Task: estimate the TM result for HgScOSe in C2/m.
Answer: volume per atom 18.6 Å^3/atom

Task: estimate the r2SCAN meta-GGA result for CaGa in Cmcm.
Answer: ρλ figure of merit along the worst transport axis 39.8 ×10⁻¹⁶ Ω m²

Q: What does r2SCAN meta-GGA give for Al1 C2 Cr4 P1 in P-6m2, hexagonal?
A: The N_3d(E_F) of Cr in states/(eV·Cr atom) is 0.86, the N_3p(E_F) of Al in states/(eV·Al atom) is 0.14, the N_2p(E_F) of C in states/(eV·C atom) is 0.12 and the N_3p(E_F) of P in states/(eV·P atom) is 0.16.

Q: What does DFT (PBEsol) give for N3 O1 Sc3 Zr1 in Pm-3m, cubic?
A: The magnetic moment is 0.00 μ_B/atom.

Task: estimate the r2SCAN meta-GGA result for Fe3 Ge1 Hf2 in P6_3/mmc, hexagonal.
Answer: density of electronic states at ε_F 0.36 per eV per atom

Q: What does r2SCAN meta-GGA give for As4 Hf3 Ni2 Rh2 in Pm, monoclinic?
A: The elastic modulus c11 is 219 GPa, the elastic modulus c12 is 113 GPa, the elastic modulus c13 is 113 GPa, the elastic modulus c22 is 224 GPa, the elastic modulus c23 is 127 GPa and the elastic modulus c33 is 251 GPa.

Task: estimate the r2SCAN+rVV10 result for a Fe3Si (110)/Mg (0001) junction.
Answer: W_sep 2.48 J/m^2, shortest interatomic distance across the interface 2.59 Å and contact potential difference (CPD) 0.946 eV

Q: What does r2SCAN meta-GGA give for B1 Nb3 Si1 in Cmcm, orthorhombic?
A: The real part of the dielectric constant at a wavelength of 633 nm is 4.1 and the imaginary relative permittivity (2nk) at 633 nm is 21.